Simulation summary

BaTeS3 [Pnma], interstitial Ba by r2SCAN+rVV10 with HSE06 band edges (remark: further charges may be stable) -> PL band width W(300 K) for electron capture by the +1 state 0.45 eV
monoclinic NbLaCa2O6 [Pc, No. 7], calcium-on-lanthanum antisite by r2SCAN with HSE06 band edges -> PL band width W(300 K) for electron capture by the 0 state 0.74 eV
monoclinic calcium peroxide (CaO2) [C2/c, No. 15], chlorine substitutional on oxygen by r2SCAN with HSE06 band edges -> PL band width W(300 K) for electron capture by the 0 state 0.79 eV
monoclinic Ga4SiO8 [C2/m, No. 12], gallium interstitial by r2SCAN with HSE06 band edges (remark: further charges may be stable) -> 300 K emission peak width (FWHM) for capture of a VBM hole by the +1 charge state 0.75 eV
monoclinic TiGeO4 [P2_1/c, No. 14], aluminum substitutional on germanium by r2SCAN with HSE06 band edges -> PL band width W(300 K) for electron capture by the 0 state 0.66 eV
hexagonal Zr6SrO2F22 [P6_3mc, No. 186], niobium substitutional on zirconium, site 6c at 0.17 0.83 0.38 by r2SCAN with HSE06 band edges (remark: The perfect crystal gains by a distortion that a defect or a carrier set off in another calculation, so it is probably unstable at 0 K, and these numbers are for the undistorted form) -> 300 K emission peak width (FWHM) for capture of a VBM hole by the 0 charge state 0.76 eV
orthorhombic Ba2OSe [Pmn2_1, No. 31], nitrogen substitutional on oxygen by r2SCAN+rVV10 with HSE06 band edges (remark: further charges may be stable) -> PL band width W(300 K) for electron capture by the 0 state 0.44 eV
brownmillerite dicalcium aluminate, chromium substitutional on aluminum, site 4a at 0 0 0.49 by r2SCAN with HSE06 band edges (remark: further charges may be stable) -> PL band width W(300 K) for electron capture by the +1 state 0.73 eV
cubic Zn4B6O13 [I-43m, No. 217], beryllium substitutional on boron by r2SCAN with HSE06 band edges (remark: further charges may be stable) -> PL band width W(300 K) for electron capture by the 0 state 0.78 eV
Zn2TiO4 [P4322], interstitial H by r2SCAN with HSE06 band edges -> 300 K emission peak width (FWHM) for capture of a VBM hole by the 0 charge state 0.59 eV
monoclinic MoTmO4F [C2/m, No. 12], oxygen-on-fluorine antisite by r2SCAN with HSE06 band edges -> 300 K emission peak width (FWHM) for capture of a VBM hole by the -1 charge state 0.71 eV
monoclinic CdCsAsSe3 [P2_1/c, No. 14], barium substitutional on cesium by r2SCAN+rVV10 with HSE06 band edges -> PL band width W(300 K) for electron capture by the 0 state 0.47 eV
tetragonal NaI3O8 [P-4, No. 81], chlorine substitutional on oxygen, site 4h at 0.27 0.43 0.79 by r2SCAN with HSE06 band edges -> 300 K emission peak width (FWHM) for capture of a VBM hole by the -1 charge state 0.57 eV
Sr2RhSbO6 [P21/c], Rh vacancy by r2SCAN with HSE06 band edges (remark: further charges may be stable) -> PL band width W(300 K) for electron capture by the -2 state 0.47 eV
orthorhombic VBa2N3 [Cmce, No. 64], sulfur substitutional on nitrogen, site 8f at 0 0.1 0.37 by r2SCAN with HSE06 band edges (remark: further charges may be stable) -> 300 K emission peak width (FWHM) for capture of a VBM hole by the 0 charge state 0.44 eV
Ag2SiSe3 [P21/c], As on Se's site, site 4e at 0.34 0.18 0.02 by r2SCAN with HSE06 band edges -> PL band width W(300 K) for electron capture by the 0 state 0.27 eV